With r2SCAN meta-GGA, we obtain for MnCo₂As (space group Fm3̄m) a unit cell volume (Z = 4) of 188.8 Å³ and a volume per atom of 11.80 Å³.
With DFT (PBEsol), we obtain for Nb₆AlIn (space group Pm3̄) a unit cell volume of 140.4 Å³ and a number of formula units Z of 1.
With vdW-DF3-opt1, we obtain for Sr2Au3AlPb4 (space group P-4m2) a conventional cell volume of 267.5 Å³ and a number of formula units Z of 1.
With r2SCAN+rVV10, we obtain for BaWC₂ (space group P1) a cell volume (Z = 8) of 601.6 Å³ and a volume per atom of 18.80 Å³.
With PET-MAD-S 1.6 (machine-learned potential), we obtain for TiMoC₂ (space group R3̄m) a unit cell volume (hexagonal axes) of 122.4 Å³, a number of formula units Z of 3 and a volume per atom of 10.20 Å³.
With rVV10, we obtain for ZrTiSe₆ (space group P1̄) a unit cell volume of 378.4 Å³ and a number of formula units Z of 2.
With rev-vdW-DF2, we obtain for Nb₃ReS₈ (space group P6̄m2) a cell volume V of 226.4 Å³ and a number of atoms in the cell of 12.
With r2SCAN meta-GGA, we obtain for HfTaNi (space group P4/mbm) a conventional cell volume (12 atoms) of 197.3 Å³ and a volume per atom of 16.44 Å³.
Calculations on SnP₂O₄F₅ (space group I4/m) with r2SCAN+rVV10 yield a unit cell volume (48 atoms) of 813.6 Å³.
Calculations on LaAgO₂ (space group R3̄m) with DFT (PBEsol) yield a unit cell volume (hexagonal axes, 12 atoms) of 226.9 Å³.
Calculations on La₃IrPt₂Ga₃ (space group P6̄2m) with r2SCAN meta-GGA yield a unit cell volume (Z = 1) of 193.8 Å³.
With r2SCAN+D3(BJ)-ATM, we obtain for ordered Rb₀.₅K₀.₅NaS (space group P4mm) a cell volume (6 atoms) of 157.6 Å³.
Calculations on AgPt₇Ge₂ (space group Cm) with r2SCAN+rVV10 yield a unit cell volume (20 atoms) of 322.4 Å³.
Calculations on MgRu₂O₅ (space group P2₁/c) with r2SCAN meta-GGA yield a cell volume of 653.4 Å³ and a number of atoms in the cell of 64.
With rev-vdW-DF2, we obtain for ordered HgSe₀.₅Te₀.₅ (space group C2/m) a cell volume V of 433.1 Å³, a number of atoms in the cell of 16 and a volume per atom of 27.07 Å³.
Calculations on RbAgHgTe₂ (space group P2/m) with HSEsol yield a unit-cell volume of 323.7 Å³, a number of atoms in the cell of 10 and a volume per atom of 32.37 Å³.
Calculations on W2MoO9 (space group Cmmm) with SevenNet-l3i5 (machine-learned potential) yield a volume of the unit cell (24 atoms) of 375.2 Å³.
With r2SCAN meta-GGA, we obtain for TiNbRhH₂ (space group P4/nmm) a unit-cell volume (Z = 2) of 105.3 Å³.
With r2SCAN+U, we obtain for Mn(SO₄)₂ (space group R3) a unit-cell volume (hexagonal axes) of 1201 Å³, a number of formula units Z of 9 and a volume per atom of 12.13 Å³.
With MACE-MPA-0 (machine-learned potential), we obtain for BeGePAs (space group R3m) a cell volume V (hexagonal axes) of 226.8 Å³ and a number of formula units Z of 3.
With r2SCAN meta-GGA, we obtain for Zr₉Mo₄B (space group P6₃/mmc) a unit cell volume of 553.3 Å³, a number of formula units Z of 2 and a volume per atom of 19.76 Å³.
Calculations on K₂Co₂P₂O₉ (space group P1̄) with PBE+U yield a conventional cell volume of 251.5 Å³ and a number of atoms in the cell of 15.
With r2SCAN+SOC, we obtain for Ti₂Ru₃PtAl₂ (space group P4/mmm) a conventional cell volume of 112.6 Å³ and a number of atoms in the cell of 8.
Calculations on InGa₂PAs₂ (space group I4̄m2) with DFT (PBEsol) yield a unit cell volume of 281.9 Å³, a number of formula units Z of 2 and a volume per atom of 23.49 Å³.
With DFT (PBE), we obtain for NiCu₃Al₆ (space group P3m1) a conventional cell volume (10 atoms) of 146.6 Å³.
With PET-MAD-S 1.6 (machine-learned potential), we obtain for In5AlP6 (space group C2/m) a unit-cell volume of 478.1 Å³ and a number of formula units Z of 2.
Calculations on ZnInGe (space group P-1) with r2SCAN meta-GGA (remark: doubtful: it relaxed to a cell whose proportions differ from the given one's by over 8%) yield a cell volume V (Z = 2) of 120.5 Å³.
With r2SCAN+rVV10, we obtain for Cs₃FeSe₃ (space group C2/m) a volume of the unit cell of 1035 Å³ and a number of formula units Z of 4.
With DFT (PBEsol), we obtain for Au₂AgGa (space group Pmc2₁) a volume of the unit cell (Z = 20) of 1376 Å³ and a volume per atom of 17.20 Å³.
With DFT (PBEsol), we obtain for In₃SeS₃ (space group R3m) a volume of the conventional unit cell (hexagonal axes, Z = 3) of 479.4 Å³ and a volume per atom of 22.83 Å³.
With r2SCAN meta-GGA, we obtain for RhInGa (space group Pnma) a unit cell volume of 202.3 Å³, a number of formula units Z of 4 and a volume per atom of 16.86 Å³.
With r2SCAN meta-GGA, we obtain for PtPd₃Si₃Ge (space group Cc) a volume of the conventional unit cell (Z = 4) of 486.7 Å³.